Simulation summary

r2SCAN meta-GGA gives KTa(PO4)2 (space group C2/c, #15) a unit-cell volume of 727.7 Å³, a number of formula units Z of 4 and a volume per atom of 15.16 Å³.

DFT (PBEsol) gives Mn2Co3NiAu2N (space group Fmm2, #42) a volume of the conventional unit cell of 416.9 Å³ and a number of formula units Z of 4.